Task: estimate the r2SCAN+U+rVV10 result for HgV2Cl4 in C2/m.
Answer: field gradient Vzz (V) -0.182 ×10²¹ V/m², field gradient's asymmetry (V) 0.73, quadrupole coupling size (V) 0.229 MHz and highest NQR line (V) 0.046 MHz

Task: estimate the r2SCAN+rVV10 result for Cs3AcSb2O6 in P-3m1.
Answer: field gradient Vzz (O) 7.46 ×10²¹ V/m², field gradient's asymmetry (O) 0.10, quadrupole coupling size (O) 4.61 MHz and highest NQR line (O) 1.38 MHz

Q: What does r2SCAN give for zircon-type YVO4?
A: The field gradient Vzz (O) is 1.96 ×10²¹ V/m², the field gradient's asymmetry (O) is 0.75, the quadrupole coupling size (O) is 1.21 MHz and the highest NQR line (O) is 0.335 MHz.

Task: estimate the r2SCAN result for Pd6CuZn3 in P21/m.
Answer: field gradient Vzz (Cu) 0.54 ×10²¹ V/m², field gradient's asymmetry (Cu) 0.50, quadrupole coupling size (Cu) 2.88 MHz and highest NQR line (Cu) 1.50 MHz